Calculated properties

Within r2SCAN, antifluorite disodium sulfide is found to have an electron Frohlich coupling of 1.62, an electron polaron binding of 61 meV, an electron polaron mass of 0.42 m_e, a hole Frohlich coupling of 5.35, a hole polaron binding of 213 meV and a mean longitudinal polar phonon of 37 meV. Within r2SCAN, Hf2NiSi3 (Fmmm) is found to have a states at the Fermi level of 0.17 per eV per atom. hexagonal Be (0001)/orthorhombic BaAg₂ (011) was studied in r²SCAN+rVV10, where its work of separation equals 1.76 J/m², its shortest distance across equals 2.28 Å and its contact potential equals 3.12 eV. Ta2Ni3Zn (P63/mmc) was studied in r2SCAN, where its absorption of a small sphere in water (400 to 700 nm) equals 13 μm²/μm³ and its absorption of a small sphere in water (700 to 1350 nm) equals 3.8 μm²/μm³.